antiperovskite Ti$_{3}$AlN(100) on cubic PbTe(100) was studied in r2SCAN+rVV10, where its minimum distance across the interface d$_{min}$ equals 2.78 angstrom.
P63/mmc MnBi(10-10) on F-43m ZnTe(110) was studied in r2SCAN+rVV10, where its minimum distance across the interface d$_{min}$ equals 2.72 angstrom and its interfacial dipole equals -0.04 eV.
cubic YbHg(111) on trigonal BaMg$_{2}$P$_{2}$(0001) was studied in r2SCAN+rVV10, where its minimum distance across the interface d$_{min}$ equals 2.73 angstrom and its interfacial dipole equals 0.87 eV.
SiO$_{2}$(110) [I$\bar{4}$2d] on tetragonal CuInS$_{2}$(101) was studied in r2SCAN+rVV10, where its minimum distance across the interface d$_{min}$ equals 2.01 angstrom.
TaN(11$\bar{2}$0) [P$\bar{6}$2m] on cubic CaS(100) was studied in r2SCAN+rVV10, where its minimum distance across the interface d$_{min}$ equals 2.69 angstrom.
Within r2SCAN+rVV10, tetragonal Sn(100) on cubic SiGe(110) is found to have a minimum distance across the interface d$_{min}$ of 2.62 angstrom and an interfacial dipole of -0.851 eV.
Within r2SCAN+rVV10, trigonal Sb$_{2}$Te(0001) on monoclinic HgCdO$_{2}$(010) is found to have a minimum distance across the interface d$_{min}$ of 2.09 angstrom and an interfacial dipole of 0.136 eV.
Within r2SCAN+rVV10, cubic LuPd(100) on rock-salt KF(100) is found to have a minimum distance across the interface d$_{min}$ of 2.10 angstrom and an interfacial dipole of 3.87 eV.